Simulation summary

Compound & Space group & Method & Refractive index for light polarized at θ = 53° from z and φ = 180° from x & Index of refraction for b-polarized light & Refractive index for light polarized at θ = 37° from z and φ = 0° from x \\
\hline
CaSbF₅ & Cc, No. 9 & r2SCAN & 1.494 & 1.544 & 1.554 \\